With r2SCAN, we obtain for a-ZrAlNi (atomic ratio Zr:Al:Ni = 55:27:18) (remark: a learned potential made the glass) a states at Fermi level of 0.81 per eV per atom and a bare Sommerfeld coefficient of 2.3 ×10⁻⁴ k_B/K per atom.
Calculations on a-WSi (atomic ratio W:Si = 68:32) with r2SCAN (remark: a learned potential made the glass) yield a states at Fermi level of 0.53 per eV per atom and a bare Sommerfeld coefficient of 1.4 ×10⁻⁴ k_B/K per atom.
Calculations on RhSm3 (Pnma, #62) with r2SCAN yield a states at Fermi level of 0.94 per eV per atom, an unenhanced Sommerfeld coefficient of 8.84 mJ/(mol K²), a density of 8.07 g/cm³ and a net moment without 4f moments of 0.44 μB per formula unit.
With r2SCAN, we obtain for melt-quenched amorphous Mo3Si2 (remark: a learned potential made the glass) a states at Fermi level of 0.60 per eV per atom and a bare Sommerfeld coefficient of 1.7 ×10⁻⁴ k_B/K per atom.
Calculations on cubic Laves phase Ru2Sm with r2SCAN yield a states at Fermi level of 0.88 per eV per atom, an unenhanced Sommerfeld coefficient of 6.24 mJ/(mol K²), a density of 10.77 g/cm³ and a net moment without 4f moments of 0.32 μB per formula unit.
With r2SCAN, we obtain for amorphous W57B31Nb12 (remark: a learned potential made the glass) a states at Fermi level of 0.45 per eV per atom and a bare Sommerfeld coefficient of 1.3 ×10⁻⁴ k_B/K per atom.
With r2SCAN, we obtain for a-NiY (remark: a learned potential made the glass) a states at Fermi level of 0.77 per eV per atom and a bare Sommerfeld coefficient of 2.2 ×10⁻⁴ k_B/K per atom.
With r2SCAN, we obtain for amorphous W55Mo45 (remark: a learned potential made the glass; some cells are partly ordered) a states at Fermi level of 0.75 per eV per atom and a bare Sommerfeld coefficient of 2.2 ×10⁻⁴ k_B/K per atom.
Calculations on a-CaTiLa (atomic ratio Ca:Ti:La = 64:26:10) with r2SCAN (remark: a learned potential made the glass; the alloy has partly unmixed) yield a states at Fermi level of 1.3 per eV per atom and a bare Sommerfeld coefficient of 3.6 ×10⁻⁴ k_B/K per atom.
Calculations on a-NiTaWP (atomic ratio Ni:Ta:W:P = 55:17:5:23) with r2SCAN (remark: a learned potential made the glass) yield a states at Fermi level of 0.60 per eV per atom and a bare Sommerfeld coefficient of 1.7 ×10⁻⁴ k_B/K per atom.